Calculated properties

PtSnS$_2$Se$_2$ (Pm, No. 6) by PBE+D3(BJ) → volume of the conventional unit cell 127.5 Å³, number of atoms in the cell 6
Hf$_2$CrN$_4$ (P6$_3$/mmc, No. 194) by DFT (r2SCAN) → volume of the conventional unit cell 161.0 Å³, number of atoms in the cell 14, volume per atom 11.50 Å³
Ba$_2$CaLa$_3$Ge$_3$Sn$_3$ (C2, No. 5) by SevenNet-0 (machine-learned potential) → unit-cell volume 767.6 Å³, number of formula units Z 2
InSc$_4$N$_5$ (C2/m, No. 12) by DFT (PBE) → cell volume 236.8 Å³, number of formula units Z 2
TaW2Mo (Pm) by EAM (force field) → volume of the conventional unit cell (4 atoms) 65.14 Å³, volume per atom 16.28 Å³
Ga4Se3S2 (C2/m) by r2SCAN+D3(BJ) → volume of the unit cell (18 atoms) 357.4 Å³
orthorhombic germanium monotelluride by r2SCAN+rVV10 (remark: doubtful: a label or description may not fit the structure that was computed) → unit cell volume 216.2 Å³, number of atoms in the cell 8
ZnCuY$_4$ (P4/mmm, No. 123) by DFT-LDA → unit cell volume (6 atoms) 141.1 Å³, volume per atom 23.52 Å³
AlCu (Cmmm) by DFT (PBEsol) → unit cell volume 53.68 Å³, number of atoms in the cell 4
InNaF$_4$ (R$\bar{3}$m, No. 166) by SCAN → unit cell volume (hexagonal axes, 18 atoms) 224.9 Å³
Cd$_3$PbS$_4$ (Pm, No. 6) by TM (remark: doubtful: it relaxed to a cell whose proportions differ from the given one's by over 8%) → volume of the conventional unit cell (Z = 1) 207.4 Å³, volume per atom 25.92 Å³
Pb4GeSe3Te2 (R3m) by GFN1-xTB (tight binding) → unit cell volume (hexagonal axes) 808.6 Å³, number of atoms in the cell 30
Ga$_2$InAlS$_6$ (R3, No. 146) by SevenNet-l3i5+D3(BJ) (machine-learned potential) → unit-cell volume (hexagonal axes) 567.6 Å³, number of formula units Z 3
Ho2RuIr3 (P63/mmc) by DFT (r2SCAN) → unit-cell volume 210.6 Å³, number of formula units Z 2, volume per atom 17.55 Å³
Ca$_2$SrP$_2$ (P$\bar{3}$m1, No. 164) by hybrid DFT (HSE06) → volume of the conventional unit cell 143.2 Å³, number of atoms in the cell 5
SnSi (Amm2, No. 38) by GFN1-xTB (tight binding) → conventional cell volume 218.2 Å³, number of formula units Z 4